## H-lanthanum borate (P21/m, monoclinic), Mg-on-La substitution
r2SCAN with HSE06 band edges results
remark: further charges may be stable
transition level above valence band (0/-1): 1.27 eV
transition level below conduction band (0/-1): 4.99 eV

## Mg3Al2Si3O12 (Ia-3d), interstitial H
r2SCAN with HSE06 band edges results
transition level above valence band (+1/-1): 4.85 eV
transition level below conduction band (+1/-1): 2.21 eV

## orthorhombic K3NbSe4 (Pnma, orthorhombic), Mn-on-Nb substitution
r2SCAN+rVV10 with HSE06 band edges results
remark: further charges may be stable
transition level above valence band (0/-1): 1.54 eV
transition level below conduction band (0/-1): 1.12 eV
transition level above valence band (-1/-2): 2.19 eV
transition level below conduction band (-1/-2): 0.46 eV

## rhombohedral Ba2SrTeO6 (R-3, rhombohedral), Sr monovacancy
r2SCAN with HSE06 band edges results
transition level above valence band (+2/-1): 1.14 eV
transition level below conduction band (+2/-1): 4.14 eV
transition level above valence band (-1/-2): 1.35 eV
transition level below conduction band (-1/-2): 3.93 eV

## HfO2 (Pca21), La on Hf's site next to Si on Hf's site
r²SCAN results
remark: the host may rearrange around La_Hf–Si_Hf(+1)
transition level above valence band (+1/0): -0.01 eV

## 1T-zirconium diselenide (P-3m1, trigonal), Zr self-interstitial
r2SCAN+rVV10 with HSE06 band edges results
remark: further charges may be stable
transition level above valence band (+1/0): 0.96 eV
transition level below conduction band (+1/0): 0.01 eV

## orthorhombic Ag5SbS4 (Cmc21, orthorhombic), H in an interstitial position
r2SCAN with HSE06 band edges results
transition level above valence band (+1/-1): 1.24 eV
transition level below conduction band (+1/-1): 0.32 eV

## aluminum nitride, Hf-on-Al substitution adjacent to a Si-on-Al substitution
HSE results
transition level above valence band (+2/+1): 4.32 eV
transition level below conduction band (+2/+1): 1.28 eV
transition level above valence band (+1/0): 4.66 eV
transition level below conduction band (+1/0): 0.94 eV
transition level above valence band (0/-1): 4.92 eV
transition level below conduction band (0/-1): 0.68 eV

## orthorhombic Rb2Li14Pb3O14 (Immm, orthorhombic), Al-on-Pb substitution, 2c site (0.5, 0.5, 0)
r2SCAN with HSE06 band edges results
transition level above valence band (0/-1): 1.58 eV
transition level below conduction band (0/-1): 1.84 eV

## spinel ZnIn2O4 (Fd-3m), interstitial O
HSE results
transition level above valence band (+1/0): 1.33 eV
transition level below conduction band (+1/0): 1.62 eV

## GeAs4Se7 (P-3m1), Se vacancy, site 2d at 1/3 2/3 0.65
DD-RSH-CAM results
remark: further charges may be stable
transition level above valence band (+2/0): 0.07 eV
transition level below conduction band (+2/0): 0.53 eV

## bromellite (beryllium oxide), beryllium divacancy
HSE results
remark: v_Be–v_Be(-3) may not be converged; v_Be–v_Be(-4) may not be converged; v_Be–v_Be can rearrange into a lower defect
transition level above valence band (-3/-4): 4.23 eV
transition level below conduction band (-3/-4): 5.34 eV

## melt-quenched amorphous Si33.33O66.67, Co-on-Si substitution, site average
r²SCAN results
remark: the same calculation in HSE06 failed its lab check; a learned potential made the glass
transition level above valence band (+1/0): -0.07 eV
transition level above valence band (0/-1): 2.49 eV
transition level above valence band (-1/-2): 5.13 eV

## monoclinic ZnRhF5 (C2/c, monoclinic), Li-on-Zn substitution
HSE results
remark: further charges may be stable
transition level above valence band (0/-1): 0.81 eV
transition level below conduction band (0/-1): 2.42 eV

## rhombohedral ordered Mg0.5Cd0.5O (R-3m, rhombohedral), Cd self-interstitial
HSE results
remark: further charges may be stable
transition level above valence band (+2/0): 2.65 eV
transition level below conduction band (+2/0): 0.28 eV

## monoclinic KBaYSi2O7 (P21/c, monoclinic), K monovacancy
r2SCAN with HSE06 band edges results
remark: further charges may be stable
transition level above valence band (0/-1): 1.39 eV
transition level below conduction band (0/-1): 5.10 eV

## orthorhombic ordered Sr0.75Ca0.25O (Cmmm, orthorhombic), Cl-on-O substitution, Wyck. 4h, x/a = 0.26, y/b = 0, z/c = 0.5
HSE results
transition level above valence band (+1/0): 4.79 eV
transition level below conduction band (+1/0): 0.02 eV

## monoclinic scandium(III) selenide (C2/m, monoclinic), Sc self-interstitial
r2SCAN with HSE06 band edges results
remark: further charges may be stable
transition level above valence band (+3/+2): 1.29 eV
transition level below conduction band (+3/+2): 0.11 eV
transition level above valence band (+2/+1): 1.35 eV
transition level below conduction band (+2/+1): 0.05 eV
transition level above valence band (+1/0): 1.39 eV
transition level below conduction band (+1/0): 0.01 eV

## monoclinic LiCuCO3 (P21/c, monoclinic), H in an interstitial position
r2SCAN with HSE06 band edges results
transition level above valence band (+1/0): 0.89 eV
transition level below conduction band (+1/0): 2.67 eV
transition level above valence band (0/-1): 2.02 eV
transition level below conduction band (0/-1): 1.55 eV

## scheelite-type BaWO4 (I41/a), interstitial O
r2SCAN with HSE06 band edges results
transition level above valence band (+1/0): 0.90 eV
transition level below conduction band (+1/0): 5.41 eV
transition level above valence band (0/-1): 3.01 eV
transition level below conduction band (0/-1): 3.31 eV
transition level above valence band (-1/-2): 3.34 eV
transition level below conduction band (-1/-2): 2.98 eV

## α-Al2O3 (R-3c), W on Al's site
DD-RSH-CAM results
transition level above valence band (+3/+2): 3.13 eV
transition level below conduction band (+3/+2): 6.93 eV
transition level above valence band (+2/+1): 3.98 eV
transition level below conduction band (+2/+1): 6.07 eV
transition level above valence band (+1/0): 5.21 eV
transition level below conduction band (+1/0): 4.84 eV

## monoclinic YCuTeS (P21/c, monoclinic), Fe-on-Cu substitution
HSE results
transition level above valence band (+1/0): 0.77 eV
transition level below conduction band (+1/0): 0.36 eV

## AgIn2SbTe2 (Cmc21), Dy on Ag's site
HSE results
remark: further charges may be stable; 4f levels left out
transition level above valence band (+2/0): 0.42 eV
transition level below conduction band (+2/0): 0.05 eV

## monoclinic Bi2P4O13 (C2/c, monoclinic), H in an interstitial position
r2SCAN with HSE06 band edges results
transition level above valence band (+1/-1): 4.00 eV
transition level below conduction band (+1/-1): 2.33 eV

## gallium phosphide, Mg-on-Ga substitution adjacent to a Ga monovacancy
r²SCAN results
remark: Mg_Ga–v_Ga(0) can rearrange into a lower defect; Mg_Ga–v_Ga(-1) can rearrange into a lower defect; Mg_Ga–v_Ga can rearrange into a lower defect
transition level above valence band (0/-1): 0.24 eV

## K2MgH4 (I4/mmm), Sm on K's site
r2SCAN with HSE06 band edges results
remark: 4f levels left out
transition level above valence band (+2/+1): 3.50 eV
transition level below conduction band (+2/+1): 1.01 eV
transition level above valence band (+1/0): 3.90 eV
transition level below conduction band (+1/0): 0.61 eV

## Ag2ZnSnS4 (I-4), Al on Sn's site
r2SCAN with HSE06 band edges results
transition level above valence band (0/-1): 0.08 eV
transition level below conduction band (0/-1): 1.55 eV

## monoclinic GaAl2Sb3 (Cc, monoclinic), Mg-on-Al substitution, 4a (0.0, 0.42, 1.0)
r2SCAN+rVV10 with HSE06 band edges results
transition level above valence band (0/-1): 0.03 eV
transition level below conduction band (0/-1): 1.56 eV

## orthorhombic LiSi2N3 (Cmc21, orthorhombic), Li monovacancy
HSE results
remark: further charges may be stable
transition level above valence band (0/-1): 0.89 eV
transition level below conduction band (0/-1): 5.61 eV

## Sr7Hf(BO3)6 (R-3), N on O's site, site 18f at 0.04 0.16 0.38
DD-RSH-CAM results
transition level above valence band (+1/0): 2.04 eV
transition level below conduction band (+1/0): 6.25 eV
transition level above valence band (0/-1): 3.95 eV
transition level below conduction band (0/-1): 4.33 eV

## monoclinic Sr3Al2As4 (C2/c, monoclinic), As on the Al site
DD-RSH-CAM results
remark: further charges may be stable
transition level above valence band (+2/+1): 0.34 eV
transition level below conduction band (+2/+1): 1.57 eV
transition level above valence band (+1/0): 0.51 eV
transition level below conduction band (+1/0): 1.40 eV
transition level above valence band (0/-2): 1.43 eV
transition level below conduction band (0/-2): 0.48 eV

## Dy2O3 (P-3m1), C on O's site, site 1a at 0 0 0
HSE results
remark: further charges may be stable; 4f levels left out
transition level above valence band (0/-1): 2.76 eV
transition level below conduction band (0/-1): 2.99 eV
transition level above valence band (-1/-2): 3.53 eV
transition level below conduction band (-1/-2): 2.22 eV